First-principles data

With SevenNet-l3i5 (machine-learned potential), we obtain for Ti3VMn4B4 [Amm2, orthorhombic] a cell volume of 239.3 Å³ and a number of formula units Z of 2.

Calculations on AgSb2S4 [R-3m] with SCAN+rVV10 yield a unit-cell volume (hexagonal axes) of 464.2 Å³, a number of formula units Z of 3 and a volume per atom of 22.10 Å³.

Calculations on LiPt2 [Fd-3m, cubic] with DFT (PBEsol) yield a cell volume (24 atoms) of 396.0 Å³.

With DFT (PBEsol), we obtain for CaPtN [P4_2/mmc, tetragonal] a volume of the unit cell (6 atoms) of 98.49 Å³.

Calculations on Mg2STe [I-42d] with DFT (PBEsol) yield a unit cell volume of 438.4 Å³ and a number of formula units Z of 4.

Calculations on Cs2RbMg3H9 [R-3m, rhombohedral] with MACE-MPA-0 (machine-learned potential) yield a unit-cell volume (hexagonal axes) of 735.9 Å³ and a number of formula units Z of 3.

With MACE-MPA-0 (machine-learned potential), we obtain for thortveitite-type indium pyrosilicate a cell volume V of 273.7 Å³ and a number of atoms in the cell of 22.

Calculations on V4CrMo3 [Fmmm, orthorhombic] with SevenNet-0 (machine-learned potential) (remark: doubtful: it relaxed to a cell whose proportions differ from the given one's by over 8%) yield a cell volume V (32 atoms) of 454.1 Å³ and a volume per atom of 14.19 Å³.

With DFT (LDA), we obtain for NbS2 [P63mc] a volume of the conventional unit cell of 108.4 Å³ and a number of atoms in the cell of 6.

With DFT (PBEsol), we obtain for PtAu3Ag [P1] a cell volume V (Z = 2) of 164.4 Å³.

With DFT (r2SCAN), we obtain for K2BaCd3 [P6_3/mmc, hexagonal] a cell volume V (Z = 2) of 463.8 Å³.

With DFT (PBEsol), we obtain for LaLuZrGa2 [F222, orthorhombic] a unit cell volume of 479.0 Å³ and a number of formula units Z of 4.